DFT results

DFT-r2SCAN predicts that Nb4Zn2C in Fd-3m has an average Nb Bader charge of 0.86 e, an average Zn Bader charge of -0.76 e and an average C Bader charge of -1.92 e.

r2SCAN+rVV10 gives HgAuUTe3 in Cmcm an average Hg Bader charge of 0.12 e, an average Au Bader charge of -0.50 e, an average U Bader charge of 1.71 e and an average Te Bader charge of -0.44 e.

r2SCAN+rVV10 gives C5H5CdCl3N4 in P2_1/c an average Cd Bader charge of 1.20 e, an average C Bader charge of 0.77 e, an average N Bader charge of -1.06 e, an average H Bader charge of 0.24 e and an average Cl Bader charge of -0.67 e.

r2SCAN+rVV10 gives LiPdH2F8 in P-1 an average Li Bader charge of 0.92 e, an average Pd Bader charge of 2.07 e, an average H Bader charge of 0.76 e and an average F Bader charge of -0.56 e.

DFT-r2SCAN gives omega-Zr an average Zr Bader charge of 0.00 e.

r2SCAN+rVV10 gives Ca2Bi3 in Immm an average Ca Bader charge of 1.39 e and an average Bi Bader charge of -0.93 e.

r2SCAN+rVV10 predicts that Ba2PmPaS6 in P21/c has an average Ba Bader charge of 1.53 e, an average Pm Bader charge of 1.95 e, an average Pa Bader charge of 2.37 e and an average S Bader charge of -1.23 e.

DFT-r2SCAN predicts that ZrTiPd2 in P2_1/m has an average Zr Bader charge of 1.50 e, an average Ti Bader charge of 1.23 e and an average Pd Bader charge of -1.36 e.

r2SCAN+rVV10 predicts that 1T-HfSe2 has an average Hf Bader charge of 2.09 e and an average Se Bader charge of -1.04 e.

DFT-r2SCAN predicts that CePt4Ge12 in Im-3 has an average Ce Bader charge of 1.62 e, an average Pt Bader charge of -1.00 e and an average Ge Bader charge of 0.20 e.

DFT-r2SCAN gives Rh2InSi in Pmmn an average Rh Bader charge of -0.90 e, an average In Bader charge of 0.61 e and an average Si Bader charge of 1.20 e.

DFT-r2SCAN predicts that Co3Pt12Cu in P4/mmm has an average Co Bader charge of 0.79 e, an average Pt Bader charge of -0.24 e and an average Cu Bader charge of 0.49 e.

DFT-r2SCAN predicts that ZrTiTe in Pnma has an average Zr Bader charge of 1.02 e, an average Ti Bader charge of 0.76 e and an average Te Bader charge of -1.78 e.

DFT-r2SCAN gives TiGeO4 in P2_1/c an average Ti Bader charge of 2.40 e, an average Ge Bader charge of 2.58 e and an average O Bader charge of -1.25 e.

r2SCAN+rVV10 gives antifluorite Rb2Te in Fm-3m an average Rb Bader charge of 0.76 e and an average Te Bader charge of -1.52 e.

DFT-r2SCAN gives Cu2Ta4O11 in C2/c an average Cu Bader charge of 0.73 e, an average Ta Bader charge of 3.06 e and an average O Bader charge of -1.24 e.

DFT-r2SCAN gives Co2Ni8Zn in C2/m an average Co Bader charge of 0.19 e, an average Ni Bader charge of -0.08 e and an average Zn Bader charge of 0.29 e.

DFT-r2SCAN predicts that Mg2AgAu2 in C2/m has an average Mg Bader charge of 1.59 e, an average Ag Bader charge of -0.56 e and an average Au Bader charge of -1.31 e.

DFT-r2SCAN gives Cs2TiO(P2O7) in P2_12_12_1 an average Cs Bader charge of 0.91 e, an average Ti Bader charge of 2.28 e, an average P Bader charge of 3.87 e and an average O Bader charge of -1.48 e.

DFT-r2SCAN predicts that Sc2PdPt9 in P4/mmm has an average Sc Bader charge of 1.72 e, an average Pd Bader charge of 0.15 e and an average Pt Bader charge of -0.40 e.

DFT-r2SCAN gives LaNi2GeN in Cmcm an average La Bader charge of 1.71 e, an average Ni Bader charge of 0.03 e, an average Ge Bader charge of -0.26 e and an average N Bader charge of -1.50 e.

DFT-r2SCAN predicts that HfTi2Ru in P4/mmm has an average Hf Bader charge of -0.24 e, an average Ti Bader charge of 0.99 e and an average Ru Bader charge of -1.73 e.

DFT-r2SCAN predicts that Ca2MgPd2 in C2/c has an average Ca Bader charge of 1.33 e, an average Mg Bader charge of 1.15 e and an average Pd Bader charge of -1.91 e.

r2SCAN+rVV10 predicts that La3ScSe4 in Cmmm has an average La Bader charge of 1.50 e, an average Sc Bader charge of 1.62 e and an average Se Bader charge of -1.53 e.